r²SCAN+D3(BJ) run on W3TiS6Te2 in Imm2 finished: volume of the unit cell = 482.2 Å³, number of atoms in the cell = 24, volume per atom = 20.09 Å³
DFT (r2SCAN) run on Hf3Si2 in P4/mbm finished: unit cell volume = 178.9 Å³, number of atoms in the cell = 10, volume per atom = 17.89 Å³